Simulation summary

Q: What does rVV10 give for nickel copper selenide (Ni₂CuSe₆) (C2/m, no. 12)?
A: The volume is 19.3 Å³ per atom.

Task: estimate the DFT (PBEsol) result for the (010) surface of Mg3S2Se (Cc) (6.1 Å film).
Answer: calculated smallest direct gap 2.812 eV